Calculated properties

Crystal  Space group  Method  Formation energy [eV/atom]
cubic Au7Nb  Im-3m, #229  PET-OMAD-S (machine-learned potential)  0.13
tetragonal HgNaCsTe2  I-4m2, #119  r2SCAN meta-GGA  -0.88